1. B1 PbS, Pb hopping between interstitial positions, ion charge: 2, path: the easiest: r2SCAN+rVV10 on a learned potential's paths diffusion barrier 0.84 eV
2. C, Ga migration by the vacancy mechanism, diamond-cubic, on C's site, paired with a vacancy of C, charge -2, unpaired electrons: 1: DFT-HSE06 (remark: r2SCAN's barrier changed by -0.39 eV from the smaller supercell to the larger, so it may not be converged in the cell's size; r2SCAN's value in the smaller cell, where this and the later corrections are taken, differs from the larger cell's by 0.33 eV; this method missed its lab check) three-dimensional diffusion barrier 8.41 eV
3. Al1 N1 (P63mc), He hopping between interstitial positions, wurtzite, neutral charge state: DFT-HSE06 energy barrier for migration along [0 0 1] 1.74 eV
4. MoS2, H migration by the interstitial mechanism, bulk 2H, charge +1: RPA+ on r2SCAN's orbitals (remark: this method missed its lab check) (0 0 1) in-plane migration barrier 0.29 eV
5. Y2O3 (Ia-3), Si migration by the interstitial mechanism, bixbyite, charge 0: DFT-HSE06 three-dimensional migration energy 1.56 eV
6. N2 O1 Si2, Co hopping between interstitial positions, orthorhombic, neutral charge state, unpaired electrons: 1: CCSD(T) embedded in RPA+ (remark: The region's orbitals weren't clearly set apart from the rest in both structures, so the two regions may not be alike; The program warned of embedding_open_shell_cut; this method missed its lab check) migration energy barrier in the [0 0 1] direction 0.68 eV
7. Ge1 O2, O vacancy migration, rutile, 2+ charge state: DFT-r2SCAN (remark: not checked against measurements) single-hop energy barrier at the third-shortest hop distance of 2.87 Å 2.87 eV
8. As1 Ga1, B hopping between interstitial positions, zinc-blende, 1- charge state: RPA+ on r2SCAN's orbitals three-dimensional diffusion barrier 0.85 eV